Computed values

## FeCoPt6 (space group I4/mmm)
DFT (PBEsol) results
unit cell volume (16 atoms): 225.4 Å³

## GaYAlN3 (space group C2/m)
optB88-vdW results
unit cell volume (Z = 4): 268.1 Å³